Computed values

InAlSe2S [C2/m] by r²SCAN+rVV10 → magnetization M 0.00 μB per atom